First-principles data

Task: estimate the hybrid DFT (HSE06) result for Mg2CaS3 in P-3m1.
Answer: E_form -1.78 eV per atom

Task: estimate the DFT (r2SCAN) result for Li2NpSe3 in Cmmm.
Answer: E_form -1.55 eV per atom

Task: estimate the TM result for Al3AgTi2 in Cmmm.
Answer: E_form -0.34 eV per atom

Q: What does HSE06+D3(BJ) give for Sn2TaZrS8 in P2/m (remark: doubtful: it includes the strain energy of another functional's geometry)?
A: The E_form is -0.99 eV per atom.

Q: What does DFT (r2SCAN) give for Y7SiS5 in Cmcm?
A: The E_form is -1.91 eV per atom.

Q: What does SevenNet-0+D3(BJ) (machine-learned potential) give for HfZr3I8 in R3m?
A: The E_form is -1.18 eV per atom.

Q: What does r2SCAN+U give for MnKF6 in P-1?
A: The E_form is -2.39 eV per atom.

Task: estimate the DFT (r2SCAN) result for Ga9Ir2Sr3 in Immm.
Answer: E_form -0.50 eV per atom

Q: What does r2SCAN+U give for WTi2O6 in C2/m?
A: The E_form is -2.81 eV per atom.

Task: estimate the r2SCAN+rVV10 result for a random substitutional alloy of Ag0.375Mg0.625Te in P63mc.
Answer: E_form -0.54 eV per atom

Q: What does r2SCAN+rVV10 give for Bi2PtO6 in P63/mcm?
A: The E_form is -0.74 eV per atom.

Task: estimate the PET-OMat-S (machine-learned potential) result for AuPtTaMg in P4mm.
Answer: E_form -0.51 eV per atom

Q: What does HSEsol give for Rb2Zn3Se4O12 in P21/c?
A: The E_form is -1.30 eV per atom.

Q: What does DFT (r2SCAN) give for Al2Ga8Ag in P4/mmm?
A: The E_form is 0.12 eV per atom.

Q: What does DFT (r2SCAN) give for Au2In2Ga in P21/m?
A: The E_form is -0.20 eV per atom.

Q: What does TM give for RbIF in I4/mmm?
A: The E_form is -1.94 eV per atom.